Computed values

| Compound | Space group | System | Method | Remark | Result |
|---|---|---|---|---|---|
| AgTeAt | C2/m | - | r2SCAN+rVV10 | - | ΔH_f -0.08 eV/atom |
| KTaS5 | P21/c | H_i defect | DFT-HSE06 | - | (+1/-1) CTL above the VBM 1.15 eV; (+1/-1) CTL below the CBM 1.28 eV |
| Sr2In2O5 | C2/m | Sr on In's site | r2SCAN with HSE06 band edges | further charges may be stable | acceptor ionization energy (0/-1) 1.29 eV; (0/-1) CTL below the CBM 1.75 eV |
| chalcopyrite CuBSe2 | I-42d | - | DFT-PBEsol | - | median optical transition energy E_med 4.456 eV |
| Sr4Cu3Al | Pmm2 | - | DFT-r2SCAN | - | C11 50.2 GPa; C12 24.2 GPa; C13 22.4 GPa; C22 37.1 GPa; C23 25.7 GPa; C33 29.2 GPa |
| Cd7ZnTe8 | F-43m | (210) surface, ending in Te (out of 3 Te) over Te, from the bulk band edges | DFT-HSE06 | - | valence band maximum below the vacuum level 6.13 eV |
| ordered Mg0.5Cd0.5Se | P-4m2 | (1 0 0) surface, outermost layer CdSe, subsurface MgSe, from the bulk band edges | DFT-HSE06 | - | surface electron affinity 4.21 eV |
| SrVO3 | P21/m | - | r2SCAN+U | - | total magnetic moment per atom 0.20 Bohr magnetons per atom |
| YZn3P3 | P63/mmc | (10-10) surface | DFT-r2SCAN | - | valence band maximum below the vacuum level 4.50 eV |
| BaPd2PtAs2 | I4/mmm | - | DFT-r2SCAN | - | intensity reflection coefficient at 450 nm 34 %; intensity reflection coefficient at 550 nm 36 %; intensity reflection coefficient at 633 nm 34 %; intensity reflection coefficient at 650 nm 34 % |
| CuMg2AlSe4 | I-42m | - | PBEsol, with HSE06's band energies | - | electron mobility weighted by the density-of-states effective mass to the power 3/2 44 cm²/(V s); electron mobility along the c axis 570 cm²/(V s) |
| CdMg2STe2 | C222 | - | rSCAN | doubtful: it includes the strain energy of another functional's geometry | ΔH_f -0.91 eV/atom |
| AgGaSiSe4 | I-4 | - | DFT-r2SCAN | - | lowest Γ-point phonon frequency excluding acoustic modes (imaginary reported as negative) 49.03 cm-1; mean clamped-ion dielectric constant 6.799; orientationally averaged refractive index in the long-wavelength limit 2.607; birefringence n_∥ − n_⊥ relative to the optic axis -0.009 |
| YCu2Cl6 | P-1 | - | r2SCAN+U+rVV10 | - | shortest Cu–Cl bond length 2.22 Å; shortest Y–Cl bond length 2.57 Å |
| Mg3Pb5S8 | Amm2 | Bi_Mg defect (site 1 of 2), site fraction 1/6 | DFT-r2SCAN | - | lattice parameter a 5.859 Å; b-axis length 8.050 Å; c-axis lattice parameter 16.29 Å; average distance from the dopant site to its 6 nearest neighbors 2.895 Å; change in cell volume per atom 2.077 % |
| BaCaPdGa | R3m | - | r2SCAN+rVV10 | - | shear modulus G 5.0 GPa; E 14.1 GPa; negative ratio of transverse to axial strain 0.40; mass per unit volume 4.46 g/cm^3; K 19.9 GPa; elastic anisotropy (universal index) 3.8 |